DFT results

According to GGA-PBE, HfO4W (Cmmm) has a unit-cell volume (Z = 2) of 146.6 Å³.

At the GGA-PBEsol level, AsGa4P2Sb (Cm) shows a volume of the unit cell of 363.2 Å³ and a number of formula units Z of 2.

According to PET-OMAD-S (machine-learned potential), S2Zr (P21/c) has a unit cell volume of 237.7 Å³ and a number of atoms in the cell of 12.

At the r²SCAN level, LaGdAu2Ge2 (P3m1) shows a unit cell volume of 136.0 Å³ and a number of atoms in the cell of 6.

At the GGA-PBE level, Ba2CaNSb (P4/mmm) shows a volume of the conventional unit cell of 152.4 Å³ and a number of atoms in the cell of 5.

According to rev-vdW-DF2, BaCa3Te4 (P4/mmm) has a volume of the conventional unit cell of 282.2 Å³ and a number of formula units Z of 1.

According to r2SCAN+rVV10, Hg8Mo3O13 (P-1) has a unit cell volume (48 atoms) of 808.8 Å³.

At the r2SCAN+rVV10 level, Cl4HgN2Ti2 (Pc) shows a volume of the unit cell (36 atoms) of 725.0 Å³.

At the rev-vdW-DF2 level, NiCO3 (R-3c) shows a unit cell volume (hexagonal axes) of 268.8 Å³ and a number of formula units Z of 6.

At the MACE-MPA-0 (machine-learned potential) level, CaFe2ZrO6 (R32) shows a unit-cell volume (hexagonal axes) of 343.4 Å³ and a number of atoms in the cell of 30.

According to BEEF-vdW, Pt3Te2 (Cmcm) has a cell volume of 422.3 Å³, a number of atoms in the cell of 20 and a volume per atom of 21.12 Å³.

According to GGA-PBEsol, GaGeMn6 (I-4m2) has a volume of the unit cell (Z = 2) of 190.2 Å³ and a volume per atom of 11.89 Å³.